Computed values

formula; symmetry; system; method; median free path (heat carriers) [nm]; median speed (heat carriers) [km/s]; median lifetime (heat carriers) [ps]
Hg3AsS4Cl; P63mc; at 300 K; r2SCAN+rVV10; 20; 1.3; 10
K₄CuAgAs₂; C2/m, No. 12; calculated at 300 K; r2SCAN+rVV10; 13; 2.0; 6.2
YBi2FeO6; R3; at 300 K; r2SCAN+U; 15; 2.0; 5.8
Zn₃MnSe₄; P-43m, No. 215; calculated at 600 K; r²SCAN; 54; 1.9; 27
SmZrF7; P21; at 300 K; r²SCAN; 1.8; 2.0; 0.86
Ca₆TiO₈; Fm-3m, No. 225; calculated at 300 K; r²SCAN; 56; 4.5; 10
titanium(III) oxybromide; Pmmn, No. 59; calculated at 300 K; r2SCAN+U+rVV10; 23; 2.8; 8.3
alpha-titanium; P6₃/mmc, No. 194; calculated at 300 K; r²SCAN; 12; 3.2; 3.5
LaCoB₃O₇; Cmme, No. 67; calculated at 600 K; r2SCAN+U; 4.3; 3.7; 2.3
Cs₂AlP₃O₁₀; P2₁/c, No. 14; calculated at 600 K; r²SCAN; 1.3; 1.5; 1.5
tetragonal hafnium dioxide; -; calculated at 300 K; r²SCAN; 1.5; 3.9; 0.36
BaNdCuO2(BO3); P4bm; at 600 K; r²SCAN; 6.7; 2.7; 2.8
CoSn(BO₃)₂; R-3, No. 148; calculated at 300 K; r2SCAN+U; 57; 3.9; 13
ordered BeTe₀.₆Se₀.₄; I-4m2, No. 119; calculated at 600 K; r²SCAN; 49; 2.2; 22
SrSbAsO₆; P312, No. 149; calculated at 300 K; r²SCAN; 34; 3.1; 12
CsVCl3; P63/mmc; at 300 K; r2SCAN+U+rVV10; 7.3; 2.0; 3.1